When Sr6Sb2PSe (P21/c, no. 14) is calculated with r2SCAN+rVV10, the formation energy is -1.38 eV per atom.